DFT results

Compound  Symmetry  Theory  Result
F6ScTl3  #128  r2SCAN  unit cell volume (Z = 2) 378.4 Å³
PbSe4Sn3  #221  r2SCAN+rVV10  unit cell volume 217.8 Å³; number of atoms in the cell 8; volume per atom 27.23 Å³
GeSi4  R3m  r2SCAN  cell volume V (hexagonal axes, 30 atoms) 618.6 Å³
Mg2NbZn3  #123  PBEsol  cell volume V 97.89 Å³; number of atoms in the cell 6
STe2  Fmmm  LDA  volume of the unit cell 340.3 Å³; number of atoms in the cell 12
HLi4P  #88  PBEsol  volume of the conventional unit cell (24 atoms) 342.1 Å³
SrUS2F  P4/nmm  r2SCAN  cell volume V (Z = 2) 224.3 Å³
Co2FeNi2Zn  #123  r2SCAN  unit-cell volume (6 atoms) 67.92 Å³